CrInF3 in C2/m / r2SCAN+U+rVV10 / stiffness matrix element C44 12.4 GPa / stiffness matrix element C55 5.5 GPa / stiffness matrix element C66 16.3 GPa / stiffness matrix element C15 3.8 GPa / stiffness matrix element C25 3.0 GPa / stiffness matrix element C35 2.0 GPa
SrMnAs2O8 in C2/m / r2SCAN+U / stiffness matrix element C44 56.9 GPa / stiffness matrix element C55 47.3 GPa / stiffness matrix element C66 48.4 GPa / stiffness matrix element C15 -20.0 GPa / stiffness matrix element C25 -19.2 GPa / stiffness matrix element C35 -17.0 GPa